Computed values

[HSE06] FrOsF₆ (R3̄m): volume per atom = 20.7 Å3/atom
[r2SCAN] Zr₄N₅ (I4/m): absorptive part of the interband relative permittivity at 0.5 eV = 25, absorptive part of the interband relative permittivity at 0.75 eV = 12, absorptive part of the interband relative permittivity at 1 eV = 3.9, absorptive part of the interband relative permittivity at 1.25 eV = 2.1, absorptive part of the interband relative permittivity at 1.5 eV = 2.1, absorptive part of the interband relative permittivity at 2 eV = 1.5
[r2SCAN with HSE06 band edges] CsLiCN₂ (P2/c), strontium dopant on a cesium site (Sr_Cs), Δμ at the growth limit of lowest defect ΔHf: formation energy at the VBM for charge state +1 = -1.31 eV, formation energy at the VBM for charge state 0 = 1.84 eV, formation energy at the VBM for charge state -1 = 5.46 eV
[r2SCAN] PbInGaF₆ (P312): electron band mass = 1.90 m_0
[HSE06] Cr2VO5 (I41/amd): magnitude of the largest Cr magnetic moment within atomic spheres = 2.51 μB, magnitude of the largest V magnetic moment within atomic spheres = 0.77 μB
[PBEsol] ScZrRuZn (F4̄3m): lowest Γ-point phonon frequency excluding acoustic modes (imaginary reported as negative) = 101.2 cm⁻¹, electron-phonon mass enhancement parameter λ = 0.629, electron mean free path at 300 K = 2.994 nm
[r2SCAN] Ti₂MoSn(1 0 0) surface (P4/mmm), terminated by a half layer of Ti, with MoSn beneath: surface energy γ = 2.12 J/m²
[r2SCAN with HSE06 band edges] YBi(PO4)2 (I-4m2), Pb on Bi's site: number of singly occupied orbitals in the +1 charge state = 0.00, number of singly occupied orbitals in the 0 charge state = 1, number of singly occupied orbitals in the -1 charge state = 0.00
[r2SCAN+rVV10] C₇H₈MnN₄O₃ (P1̄): Mn–O nearest-neighbor distance = 2.05 Å, Mn–N nearest-neighbor distance = 2.17 Å
[r2SCAN+rVV10] La₃SbN (P6₃/mmc): average atomic basin volume of lanthanum from Bader analysis = 24.2 Å³, average atomic basin volume of antimony from Bader analysis = 42.6 Å³, average atomic basin volume of nitrogen from Bader analysis = 13.4 Å³
[PBEsol] AgAuAl₂S₄ (P3m1), m/n superlattice, m = 2, n = 2 (remark: doubtful): hole conductivity effective mass (directional harmonic mean) = 0.941 m_0
[r2SCAN] ScTaB₄ (Immm): r2SCAN resistivity of a square wire of width 8 nm at 300 K = 28.9 μΩ·cm